Simulation summary

Within r²SCAN+rVV10 with HSE06 band edges, a tetragonal AlGaAs₂ (100) [zincblende (110)]/ferroelectric orthorhombic HfO₂ (110) junction is found to have a valence offset (film less substrate) of 3.57 eV and a conduction offset (film less substrate) of -0.72 eV.

Within r²SCAN+rVV10 with HSE06 band edges, a monoclinic ZnWO₄ (010)/trigonal La₂O₃ (0001) junction is found to have a valence offset (film less substrate) of -1.17 eV and a conduction offset (film less substrate) of -2.10 eV.